DFT results

According to r2SCAN, Al4Ir3Rh (P4/mmm) has a N(EF) of 0.25 per eV per atom. According to r2SCAN, Mn3TiV (P4/nmm) has a N(EF) of 0.64 per eV per atom. At the PBE level, ScSi3Zr2 (Cmcm) shows a N(EF) of 0.52 per eV per atom.